C$_{12}$H$_{32}$CuF$_{2}$N$_{4}$O$_{4}$ [P$\bar{1}$, No. 2]; r²SCAN+rVV10; E$_{hull}$: 94 meV atom⁻¹; E$_{coh}$: 4.17 eV atom⁻¹; volumetric mass density: 1.58 g/cm3
potassium lead uranium telluride (K$_{2}$PbUTe$_{4}$) [P2/m, No. 10]; r²SCAN+rVV10; E$_{hull}$: 0.0 meV atom⁻¹; E$_{coh}$: 3.67 eV atom⁻¹; volumetric mass density: 5.83 g/cm3; DFT+SOC formation energy: -1.023 eV atom⁻¹
Ac2ZnCrO6 [P4/mmm]; r²SCAN+U; E$_{hull}$: 21 meV atom⁻¹; volumetric mass density: 8.94 g/cm3; DFT+SOC formation energy: -2.902 eV atom⁻¹
magnesium cobalt tin fluoride (MgCoSnF$_{6}$) [P312, No. 149]; r²SCAN+U; E$_{hull}$: 65 meV atom⁻¹; volumetric mass density: 4.20 g/cm3; DFT+SOC formation energy: -2.808 eV atom⁻¹
potassium tungsten fluoride (KWF$_{5}$) [C2/c, No. 15]; r²SCAN+U; E$_{hull}$: 16 meV atom⁻¹; volumetric mass density: 3.98 g/cm3
chalcopyrite ZnSnP2 [I-42d]; r2SCAN meta-GGA; E$_{hull}$: 0.0 meV atom⁻¹; E$_{coh}$: 3.15 eV atom⁻¹; volumetric mass density: 4.52 g/cm3; DFT+SOC formation energy: -0.273 eV atom⁻¹; vs measured: density = 4.53 g/cm³ (chalcopyrite, from lattice constants), formation enthalpy = -86.6 kJ/mol, or -0.224 eV/atom
strontium nickel oxide (SrNi$_{4}$O$_{8}$) [R$\bar{3}$m, No. 166]; r²SCAN+U; E$_{hull}$: 38 meV atom⁻¹; volumetric mass density: 4.50 g/cm3
LiVO$_{5}$Te [P2$_{1}$2$_{1}$2$_{1}$, No. 19]; r2SCAN meta-GGA; E$_{hull}$: 0.0 meV atom⁻¹; E$_{coh}$: 4.83 eV atom⁻¹; volumetric mass density: 4.31 g/cm3; DFT+SOC formation energy: -1.980 eV atom⁻¹
Rb2Zr6O13 [C2/m]; r2SCAN meta-GGA; E$_{hull}$: 15 meV atom⁻¹; E$_{coh}$: 6.89 eV atom⁻¹; volumetric mass density: 4.61 g/cm3
Ag$_{2}$MnFe$_{2}$P$_{3}$O$_{12}$ [C2/c, No. 15]; r²SCAN+U; E$_{hull}$: 4 meV atom⁻¹; volumetric mass density: 4.88 g/cm3
NaGaSiF6 [P312]; r2SCAN meta-GGA; E$_{hull}$: 87 meV atom⁻¹; E$_{coh}$: 4.50 eV atom⁻¹; volumetric mass density: 2.92 g/cm3
NpFr$_{2}$O$_{2}$Br$_{4}$ [P2$_{1}$/c, No. 14]; r²SCAN+U; E$_{hull}$: 17 meV atom⁻¹; volumetric mass density: 5.33 g/cm3
InVO$_{8}$Se$_{2}$ [Pm, No. 6]; r2SCAN meta-GGA; E$_{hull}$: 0.0 meV atom⁻¹; E$_{coh}$: 4.42 eV atom⁻¹; volumetric mass density: 4.45 g/cm3; vs measured: density = 4.498 g/cm³ (calculated from cell, X-ray diffraction)
Tl2NpW3O12 [R-3m]; r2SCAN meta-GGA; E$_{hull}$: 52 meV atom⁻¹; E$_{coh}$: 6.00 eV atom⁻¹; volumetric mass density: 7.79 g/cm3; DFT+SOC formation energy: -2.274 eV atom⁻¹
CrTiGeO6 [P4_2nm, no. 102]; r²SCAN+U; E$_{hull}$: 49 meV atom⁻¹; volumetric mass density: 5.08 g/cm3
C$_{15}$H$_{23}$NO [C2, No. 5]; r²SCAN+rVV10; E$_{hull}$: 131 meV atom⁻¹; E$_{coh}$: 4.56 eV atom⁻¹; volumetric mass density: 1.16 g/cm3